DFT results

intermetallic MoSn2 (I4/mmm) | DFT (r2SCAN) | cell volume 116.7 Å³ | number of formula units Z 2 | volume per atom 19.45 Å³
barium scandium indium sulfide Ba2ScInS5 (Cmc2_1) | DFT-PBE | cell volume 948.2 Å³ | number of formula units Z 4
lead mercury zinc selenide PbHg2ZnSe4 (R3m) | DFT-PBEsol | cell volume (hexagonal axes) 699.0 Å³ | number of formula units Z 3 | volume per atom 29.12 Å³
ilmenite-type zinc metagermanate (R-3) | SevenNet-0+D3(BJ) (machine-learned potential) | cell volume (hexagonal axes) 304.0 Å³ | number of atoms in the cell 30 | volume per atom 10.13 Å³
Hg3Cd2SeTe4 (C2) | DFT (LDA) | cell volume 629.2 Å³ | number of formula units Z 2
yttrium niobium silicide YNbSi (P4/nmm) | DFT (r2SCAN) | cell volume 125.2 Å³ | number of atoms in the cell 6
yttrium copper telluride Y4CuTe4 (P-43m) | r2SCAN+rVV10 | cell volume 241.5 Å³ | number of atoms in the cell 9
barium gold bromide BaAuBr (P-3m1) | r2SCAN+rVV10 | cell volume 207.4 Å³ | number of atoms in the cell 6
TiTa2W3 (P2/m) | EAM (force field) | cell volume 100.5 Å³ | number of atoms in the cell 6
Co3Ti3GeSi2 (P-6) | SevenNet-0 (machine-learned potential) | cell volume (9 atoms) 119.0 Å³ | volume per atom 13.22 Å³
Tl3Te4Br (P4/mmm) | r2SCAN+rVV10 | cell volume (8 atoms) 278.1 Å³
lutetium aluminum oxide LuAl3O6 (P6_3/m) | DFT (r2SCAN) | cell volume 577.2 Å³ | number of atoms in the cell 60 | volume per atom 9.620 Å³
Ta3O7F (Cmm2) | DFT (r2SCAN) | cell volume (22 atoms) 265.3 Å³
aluminium arsenide (AlAs) (P6_3/mmc) | DFT-PBE | cell volume (Z = 2) 90.49 Å³
Ag4TeSe (P4mm) | r2SCAN+D3(BJ) | cell volume (6 atoms) 149.3 Å³
protactinium(IV) bromide (PaBr4) (I4_1/amd) | DFT-PBEsol | cell volume 608.3 Å³ | number of atoms in the cell 20